r²SCAN+rVV10 gives In3SnBi2 (C2/c, #15) an In 5s PDOS at E_F (states/eV/In atom) of 0.13, an In 5p PDOS at E_F (states/eV/In atom) of 0.29, a Sn 5s PDOS at E_F (states/eV/Sn atom) of 0.089, a Sn 5p PDOS at E_F (states/eV/Sn atom) of 0.36, a Bi 6s PDOS at E_F (states/eV/Bi atom) of 0.038 and a Bi 6p PDOS at E_F (states/eV/Bi atom) of 0.48. DFT (r2SCAN) predicts that Y3Zr2Zn3 (Immm) has an Y 4d PDOS at E_F (states/eV/Y atom) of 0.93, a Zr 4d PDOS at E_F (states/eV/Zr atom) of 0.78 and a Zn 3d PDOS at E_F (states/eV/Zn atom) of 0.015. DFT (r2SCAN) predicts that BaSr5In6 (Cmmm, #65) has a Ba 5d PDOS at E_F (states/eV/Ba atom) of 0.49, a Sr 4d PDOS at E_F (states/eV/Sr atom) of 0.35, an In 5s PDOS at E_F (states/eV/In atom) of 0.046 and an In 5p PDOS at E_F (states/eV/In atom) of 0.54. r²SCAN+rVV10 gives Bi3Te2Se2 (C2/m, #12) a Bi 6s PDOS at E_F (states/eV/Bi atom) of 0.007, a Bi 6p PDOS at E_F (states/eV/Bi atom) of 0.58, a Te 5s PDOS at E_F (states/eV/Te atom) of 0.040, a Te 5p PDOS at E_F (states/eV/Te atom) of 0.15 and a Se 4p PDOS at E_F (states/eV/Se atom) of 0.097. DFT (r2SCAN) gives V5Cr4Al (P4/mmm, #123) a V 3d PDOS at E_F (states/eV/V atom) of 1.00, a Cr 3d PDOS at E_F (states/eV/Cr atom) of 0.53 and an Al 3p PDOS at E_F (states/eV/Al atom) of 0.14. DFT (r2SCAN) predicts that LaMg4Pd2 (P42/mnm) has a La 5d PDOS at E_F (states/eV/La atom) of 1.29, a La 4f PDOS at E_F (states/eV/La atom) of 0.094 and a Pd 4d PDOS at E_F (states/eV/Pd atom) of 0.12. r²SCAN+rVV10 gives Sb3Se4 (C2/m, #12) a Sb 5s PDOS at E_F (states/eV/Sb atom) of 0.013, a Sb 5p PDOS at E_F (states/eV/Sb atom) of 0.43 and a Se 4p PDOS at E_F (states/eV/Se atom) of 0.099. DFT (r2SCAN) predicts that Cu2AuIn (Pmmn, #59) has a Cu 3d PDOS at E_F (states/eV/Cu atom) of 0.093, an Au 5d PDOS at E_F (states/eV/Au atom) of 0.088, an In 5s PDOS at E_F (states/eV/In atom) of 0.11 and an In 5p PDOS at E_F (states/eV/In atom) of 0.42. DFT (r2SCAN) predicts that Mg5Pd4In (P4/mmm, #123) has a Pd 4d PDOS at E_F (states/eV/Pd atom) of 0.20, an In 5s PDOS at E_F (states/eV/In atom) of 0.077 and an In 5p PDOS at E_F (states/eV/In atom) of 0.44. DFT (r2SCAN) predicts that Zn4In2Ga5 (C2/m, #12) has a Zn 3d PDOS at E_F (states/eV/Zn atom) of 0.013, an In 5s PDOS at E_F (states/eV/In atom) of 0.075, an In 5p PDOS at E_F (states/eV/In atom) of 0.34, a Ga 4s PDOS at E_F (states/eV/Ga atom) of 0.090 and a Ga 4p PDOS at E_F (states/eV/Ga atom) of 0.39. DFT (r2SCAN) predicts that MgAgIn (P-6m2, #187) has an Ag 4d PDOS at E_F (states/eV/Ag atom) of 0.042, an In 5s PDOS at E_F (states/eV/In atom) of 0.075 and an In 5p PDOS at E_F (states/eV/In atom) of 0.45. DFT (r2SCAN) gives Ca8Au2Al (C2/m, #12) a Ca 3d PDOS at E_F (states/eV/Ca atom) of 0.47, an Au 5d PDOS at E_F (states/eV/Au atom) of 0.027 and an Al 3p PDOS at E_F (states/eV/Al atom) of 0.73. DFT (r2SCAN) gives Y3Mg3Pd2Al (P-62m, #189) an Y 4d PDOS at E_F (states/eV/Y atom) of 1.16, a Pd 4d PDOS at E_F (states/eV/Pd atom) of 0.16 and an Al 3p PDOS at E_F (states/eV/Al atom) of 0.87. DFT (r2SCAN) predicts that Y2Mg2Ag (I4/mmm, #139) has an Y 4d PDOS at E_F (states/eV/Y atom) of 0.95 and an Ag 4d PDOS at E_F (states/eV/Ag atom) of 0.069. DFT (r2SCAN) predicts that Sr3Pd2Al9 (Immm) has a Sr 4d PDOS at E_F (states/eV/Sr atom) of 0.46, a Pd 4d PDOS at E_F (states/eV/Pd atom) of 0.18 and an Al 3p PDOS at E_F (states/eV/Al atom) of 0.33. DFT (r2SCAN) predicts that CuAu4Zn2Al (R-3m, #166) has a Cu 3d PDOS at E_F (states/eV/Cu atom) of 0.091, an Au 5d PDOS at E_F (states/eV/Au atom) of 0.065, a Zn 3d PDOS at E_F (states/eV/Zn atom) of 0.006 and an Al 3p PDOS at E_F (states/eV/Al atom) of 0.33. r²SCAN+rVV10 predicts that La2NiSe (Cmcm, #63) has a La 5d PDOS at E_F (states/eV/La atom) of 0.79, a La 4f PDOS at E_F (states/eV/La atom) of 0.089, a Ni 3d PDOS at E_F (states/eV/Ni atom) of 0.29 and a Se 4p PDOS at E_F (states/eV/Se atom) of 0.045. DFT (r2SCAN) gives Heusler ScPd2Al (Fm-3m) a Sc 3d PDOS at E_F (states/eV/Sc atom) of 0.61, a Pd 4d PDOS at E_F (states/eV/Pd atom) of 0.23 and an Al 3p PDOS at E_F (states/eV/Al atom) of 0.51. DFT (r2SCAN) predicts that Sr2Pd3In6 (P-62m, #189) has a Sr 4d PDOS at E_F (states/eV/Sr atom) of 0.33, a Pd 4d PDOS at E_F (states/eV/Pd atom) of 0.18, an In 5s PDOS at E_F (states/eV/In atom) of 0.056 and an In 5p PDOS at E_F (states/eV/In atom) of 0.44. DFT (r2SCAN) predicts that Nb6FeNi (I4/mmm, #139) has a Nb 4d PDOS at E_F (states/eV/Nb atom) of 0.74, a Fe 3d PDOS at E_F (states/eV/Fe atom) of 0.70 and a Ni 3d PDOS at E_F (states/eV/Ni atom) of 0.59. DFT (r2SCAN) predicts that La2Ni4InGe3 (P-4m2, #115) has a Ge 4p PDOS at E_F (states/eV/Ge atom) of 0.46. DFT (r2SCAN) predicts that Y6InSi2 (Immm, #71) has an Y 4d PDOS at E_F (states/eV/Y atom) of 0.76, an In 5s PDOS at E_F (states/eV/In atom) of 0.017, an In 5p PDOS at E_F (states/eV/In atom) of 0.16 and a Si 3p PDOS at E_F (states/eV/Si atom) of 0.13. DFT (r2SCAN) gives CrRhIr (I4mm, #107) a Cr 3d PDOS at E_F (states/eV/Cr atom) of 0.58, a Rh 4d PDOS at E_F (states/eV/Rh atom) of 0.86 and an Ir 5d PDOS at E_F (states/eV/Ir atom) of 0.86. DFT (r2SCAN) gives tau-Zr2Ni21B6 a Zr 4d PDOS at E_F (states/eV/Zr atom) of 0.42, a Ni 3d PDOS at E_F (states/eV/Ni atom) of 0.71 and a B 2p PDOS at E_F (states/eV/B atom) of 0.26.